orthorhombic YPdAs(100) surface (Pnma, no. 62), 10.4 Å film by DFT-PBEsol → calculated bandgap energy 0.00 eV
orthorhombic Ti2N2S (Cmc21, no. 36), +2% uniaxial strain along [001] by HISS → calculated bandgap energy 2.49 eV